Calculated properties

## Al5C3N [P63mc]
r²SCAN results
wavenumber of the highest-lying longitudinal polar phonon: 898 cm-1

## AlCa6N5 [P6_3/mcm]
r²SCAN results
wavenumber of the highest-lying longitudinal polar phonon: 829 cm-1